Within r2SCAN+rVV10, Nb₄SiTe₄ (I4/mmm) is found to have a net magnetic moment of 0.00 μB/formula unit.